Simulation summary

Crystal; Space group; Method; Result
Al₂Pd₈Fe; C2/m; r2SCAN meta-GGA; "average Bader volume of Fe 11.2 Å³; average Bader volume of Pd 17.1 Å³; average Bader volume of Al 5.9 Å³"
Al₂Rh₂La; P4/nmm; r2SCAN meta-GGA; "average Bader volume of La 21.2 Å³; average Bader volume of Rh 28.0 Å³; average Bader volume of Al 8.6 Å³"
ULiCsBr₆; P3̄1c; r2SCAN+U; "average Bader volume of Cs 40.4 Å³; average Bader volume of Li 4.1 Å³; average Bader volume of U 20.3 Å³; average Bader volume of Br 42.2 Å³"
O₂Bi₂F₇; C2/m; r2SCAN+rVV10; "average Bader volume of Bi 16.2 Å³; average Bader volume of O 14.9 Å³; average Bader volume of F 16.1 Å³"
C₁₉H₁₅N₃O₃; P1̄; r2SCAN+rVV10; "average Bader volume of C 9.7 Å³; average Bader volume of H 5.9 Å³; average Bader volume of O 16.4 Å³; average Bader volume of N 14.8 Å³"
YbRu2Si2; I4/mmm; r2SCAN meta-GGA; "average Bader volume of Yb 15.1 Å³; average Bader volume of Ru 19.7 Å³; average Bader volume of Si 14.1 Å³"
K2SnTeSe2; P-1; r2SCAN+rVV10; "average Bader volume of K 22.9 Å³; average Bader volume of Sn 23.3 Å³; average Bader volume of Te 46.0 Å³; average Bader volume of Se 45.8 Å³"
HfPd3; Pm-3m; r2SCAN meta-GGA; "average Bader volume of Hf 12.4 Å³; average Bader volume of Pd 16.9 Å³"
AgAsS₂; P2₁/c; r2SCAN+rVV10; "average Bader volume of Ag 22.6 Å³; average Bader volume of As 20.3 Å³; average Bader volume of S 25.2 Å³"
SrYbO₂H₂Br₂; P3m1; r2SCAN meta-GGA; "average Bader volume of Sr 18.0 Å³; average Bader volume of Yb 16.9 Å³; average Bader volume of O 18.0 Å³; average Bader volume of H 2.6 Å³; average Bader volume of Br 36.7 Å³"
Cu₄TlSe₃; P4/mmm; r2SCAN meta-GGA; "average Bader volume of Tl 28.7 Å³; average Bader volume of Cu 13.3 Å³; average Bader volume of Se 24.5 Å³"
UTh₃Sr₃N₈; R3̄m; r2SCAN meta-GGA; "average Bader volume of Sr 18.5 Å³; average Bader volume of Th 20.1 Å³; average Bader volume of U 15.2 Å³; average Bader volume of N 18.6 Å³"